First-principles data

HfSi₃CGe₃ (R3m) / PET-OMat-S (machine-learned potential) / unit cell volume (hexagonal axes, 24 atoms): 481.4 Å³ / volume per atom: 20.06 Å³
GdBi₃O₆ (P4̄) / r2SCAN / unit cell volume (Z = 4): 718.8 Å³ / volume per atom: 17.97 Å³
CsTiCl₃ (Pm3̄m) / PBEsol (remark: not the ground state) / unit cell volume: 125.0 Å³ / number of formula units Z: 1 / volume per atom: 25.00 Å³
CuSiO₃ (P1̄) / r2SCAN+U+rVV10 / unit cell volume (20 atoms): 219.6 Å³
idealized high-cristobalite GaPO₄ / HSE06 / unit cell volume (Z = 4): 445.3 Å³ / volume per atom: 18.56 Å³
NaCuHf2Se5 (Cmcm) / PBE / unit cell volume (36 atoms): 879.3 Å³
Bi₃O₄I (P4/mmm) / r2SCAN+rVV10 / unit cell volume (Z = 1): 151.4 Å³
BaSrAl₄S₄Se₄ (C222) / PET-OMat-S+D3(BJ) (machine-learned potential) / unit cell volume: 720.9 Å³ / number of formula units Z: 2 / volume per atom: 25.75 Å³
CsKLi2ZrSe4 (P2) / r2SCAN+SOC / unit cell volume: 279.2 Å³ / number of atoms in the cell: 9 / volume per atom: 31.02 Å³
Ru₃Cu (P6̄m2) / r2SCAN / unit cell volume: 52.87 Å³ / number of formula units Z: 1
Be₂CdSe₃ (Cc) / HISS / unit cell volume (Z = 4): 484.5 Å³ / volume per atom: 20.19 Å³
BaLaPd₆Au₄ (Immm) / WC / unit cell volume (Z = 2): 467.0 Å³
Sn5SiO3 (P21) / r2SCAN / unit cell volume: 450.4 Å³ / number of atoms in the cell: 18
zinc-blende CdTe (F-43m) / r2SCAN / unit cell volume (8 atoms): 282.0 Å³
Nb2WReTe8 (Pmm2) / rVV10 / unit cell volume (Z = 1): 326.9 Å³
TlGa₂As₃ (I4̄m2) / LDA / unit cell volume (12 atoms): 294.1 Å³
Ga₄NAsPSb (C2) / r2SCAN / unit cell volume (Z = 2): 317.3 Å³
TaMoC₂ (P6̄m2) / r2SCAN / unit cell volume (Z = 1): 43.72 Å³
Y₈AuSc₇O₁₆(O₂)₈ (Cm) / r2SCAN / unit cell volume: 1147 Å³ / number of formula units Z: 2
bcc V / PBEsol / unit cell volume (2 atoms): 25.92 Å³
Rh₄PtCu₄Zn₇Ge₂ (P4/mmm) / r2SCAN / unit cell volume: 237.1 Å³ / number of formula units Z: 1
B2 HfRu (Pm3̄m) / PBEsol / unit cell volume (Z = 1): 32.85 Å³
Ba₈Rh₃Ag₂ (C2/m) / r2SCAN / unit cell volume: 1088 Å³ / number of atoms in the cell: 26
Al₂B (P3̄m1) / r2SCAN+rVV10 / unit cell volume (Z = 2): 74.94 Å³